First-principles data

Formula, Space group, Theory, Remark, Result
34.2Ta2O5–38.9MgO–16.1SiO2–10.7HfO2 glass (mol%), -, r²SCAN+rVV10, a learned potential made the glass, density 6.367 g/cm³; elastic modulus (E) 99.754 GPa; average cation coordination number 5.362; average bond length d_avg 1.969 Å; E_form -3.068 eV per atom
Si8Se78Te14 glass, -, r²SCAN+rVV10, a learned potential made the glass, density 4.246 g/cm³; elastic modulus (E) 12.450 GPa; average coordination number 2.183; average bond length d_avg 2.401 Å; E_form -0.019 eV per atom
triclinic CuO3Pd, #2, r²SCAN+U, -, density 6.87 g/cm³; E_compound − E_competing phases 28 meV per atom
tetragonal Be3In2O4, #113, DFT (r2SCAN), -, density 5.12 g/cm³; E_compound − E_competing phases 57 meV per atom; cohesive energy 5.33 eV per atom; electronic DOS g(EF) 0.05 per eV per atom
tetragonal Co8Cr, #139, DFT (r2SCAN), -, density 8.643 g/cm³; nearest-neighbor distance averaged over all atoms 2.429 Å; lattice constant a 7.536 Å; cell length c 3.542 Å; mean bond length between the Co site and its 12 nearest neighbours 2.504 Å
hexagonal AlC3Hf2Ta2, #194, DFT (r2SCAN), -, density 12.07 g/cm³; cohesive energy 7.73 eV per atom; electronic DOS g(EF) 0.301 per eV per atom
orthorhombic AgFe5Se2, #63, r²SCAN+rVV10, -, density 6.74 g/cm³; E_compound − E_competing phases 93 meV per atom; cohesive energy 4.25 eV per atom; electronic DOS g(EF) 0.36 per eV per atom
orthorhombic ScSe5, #63, DFT-LDA, -, density 5.07 g/cm³; E_compound − E_competing phases 88 meV per atom; electronic DOS g(EF) 0.24 per eV per atom